DFT results

- LaAg3S3 (space group R-3, rhombohedral): harmonic phonons in HSE06 (as a correction to r²SCAN's) lattice vibrational entropy at 298 K from HSE06 harmonic phonons 291.2 J/(mol K), heat capacity at 298 K in the harmonic approximation (HSE06) 166.6 J/(mol K), upper-to-lower edge frequency ratio of the lowest phonon band gap (HSE06, 1 if no gap) 1.2, HSE06 hybrid-functional frequency of the top Gamma-point mode excluding the LO shift 291 cm⁻¹, HSE06 most negative phonon frequency (0 if no imaginary modes) 0 cm⁻¹, wavenumber of the lowest-lying q = 0 optical phonon at the HSE06 level (negative for an unstable mode) 41 cm⁻¹
- Magnéli phase V5O9 (space group P-1): harmonic phonons in HSE06 (with PBEsol+U's Born charges) lattice vibrational entropy at 298 K from HSE06 harmonic phonons 210 J/(mol K), heat capacity at 298 K in the harmonic approximation (HSE06) 252 J/(mol K), upper-to-lower edge frequency ratio of the lowest phonon band gap (HSE06, 1 if no gap) 1, HSE06 hybrid-functional frequency of the top Gamma-point mode excluding the LO shift 862 cm⁻¹, HSE06 most negative phonon frequency (0 if no imaginary modes) 0 cm⁻¹, wavenumber of the lowest-lying q = 0 optical phonon at the HSE06 level (negative for an unstable mode) 153 cm⁻¹ [experiment: standard entropy 258.74 J/(mol K) (298 K)]